First-principles data

ZnAu<sub>2</sub>Sc [P4/mmm, no. 123] by r²SCAN → unit cell volume (Z = 1) 69.90 Å³
NiBa [P6<sub>3</sub>/mmc, no. 194] by HSE06 → unit cell volume (Z = 2) 109.6 Å³
CuSb2GaSe5 [P3m1] by PBE+D3(BJ) → unit cell volume 201.4 Å³, number of formula units Z 1
TaTi<sub>7</sub>C<sub>8</sub> [Fm-3m, no. 225] by r²SCAN → unit cell volume (64 atoms) 656.6 Å³
RbFeF3 [P4/mmm] by r²SCAN → unit cell volume (Z = 1) 72.45 Å³, volume per atom 14.49 Å³
NiCuV<sub>6</sub> [Pm-3, no. 200] by r²SCAN → unit cell volume (8 atoms) 100.9 Å³
TiHfGeSi<sub>3</sub> [C2, no. 5] by r2SCAN+D3(BJ) → unit cell volume 182.4 Å³, number of formula units Z 2, volume per atom 15.20 Å³
BiRhScLi [F-43m, no. 216] by r²SCAN → unit cell volume (16 atoms) 279.5 Å³, volume per atom 17.47 Å³
Al<sub>4</sub>CuRh [I422, no. 97] by PBEsol → unit cell volume 178.3 Å³, number of atoms in the cell 12, volume per atom 14.85 Å³
hafnium(IV) oxide [C2/m, no. 12] by SevenNet-0+D3(BJ) (machine-learned potential) → unit cell volume 348.9 Å³, number of formula units Z 8, volume per atom 14.54 Å³
TiCaAs<sub>2</sub> [R-3m, no. 166] by r²SCAN → unit cell volume (hexagonal axes) 253.7 Å³, number of formula units Z 3, volume per atom 21.14 Å³
CaGaBSnO<sub>6</sub> [R3, no. 146] by PBEsol → unit cell volume (hexagonal axes, Z = 3) 360.3 Å³
BAl<sub>2</sub>P<sub>3</sub> [P3m1, no. 156] by PBEsol → unit cell volume 104.7 Å³, number of atoms in the cell 6, volume per atom 17.45 Å³
Al<sub>3</sub>ZnZr<sub>2</sub> [Cmmm, no. 65] by r²SCAN → unit cell volume (Z = 2) 213.6 Å³
zinc-blende BP [F-43m] by GFN1-xTB (tight binding) → unit cell volume 95.75 Å³, number of atoms in the cell 8
SbB3O6 [C2] by r²SCAN → unit cell volume (20 atoms) 219.9 Å³, volume per atom 11.00 Å³
Ga<sub>2</sub>SeTe<sub>2</sub> [R-3m, no. 166] by PBE+D3(BJ) → unit cell volume (hexagonal axes) 363.4 Å³, number of atoms in the cell 15, volume per atom 24.23 Å³
SnCuCo<sub>2</sub> [Amm2, no. 38] by PET-OMat-S (machine-learned potential) → unit cell volume 212.9 Å³, number of atoms in the cell 16
AgPtF5 [C2/c] by r²SCAN → unit cell volume (28 atoms) 422.8 Å³
MgKBr<sub>3</sub> [Pnma, no. 62] by r2SCAN+rVV10 → unit cell volume 563.4 Å³, number of atoms in the cell 20
Zr<sub>2</sub>Sb [P4/nmm, no. 129] by r2SCAN+D3(BJ)+SOC → unit cell volume 133.5 Å³, number of atoms in the cell 6, volume per atom 22.26 Å³
CaCuGe [P4/nmm] by PET-OMat-S (machine-learned potential) → unit cell volume (6 atoms) 121.6 Å³, volume per atom 20.26 Å³
dolomite-type SrB<sub>2</sub>SnO<sub>6</sub> [R-3, no. 148] by MACE-MPA-0 (machine-learned potential) → unit cell volume (hexagonal axes) 370.4 Å³, number of formula units Z 3
InTi<sub>2</sub>N [P6<sub>3</sub>/mmc, no. 194] by PET-OMAD-S (machine-learned potential) → unit cell volume 112.1 Å³, number of atoms in the cell 8, volume per atom 14.01 Å³
Al<sub>8</sub>Au<sub>3</sub>Ni [Pm-3m, no. 221] by LDA → unit cell volume (Z = 1) 202.7 Å³, volume per atom 16.89 Å³
HPO3 [C2221] by r2SCAN+D4 → unit cell volume 215.2 Å³, number of atoms in the cell 20, volume per atom 10.76 Å³
In<sub>2</sub>PAs [P-4m2, no. 115] by LDA → unit cell volume (8 atoms) 207.5 Å³
UCu<sub>2</sub>LiCl<sub>8</sub> [P-1, no. 2] by r2SCAN+U → unit cell volume 300.8 Å³, number of atoms in the cell 12, volume per atom 25.07 Å³
Ga<sub>2</sub>In<sub>4</sub>P<sub>3</sub>As<sub>3</sub> [Cm, no. 8] by PET-OMat-S+D3(BJ) (machine-learned potential) → unit cell volume (24 atoms) 602.3 Å³
Ni<sub>2</sub>Co<sub>2</sub>As<sub>3</sub>P [Pmm2, no. 25] by LDA → unit cell volume 102.6 Å³, number of atoms in the cell 8
Ca5CAs2 [P212121] by r²SCAN → unit cell volume (Z = 8) 1673 Å³
AlCd<sub>2</sub>Mn [Fm-3m, no. 225] by PET-OMat-S (machine-learned potential) → unit cell volume (Z = 4) 296.0 Å³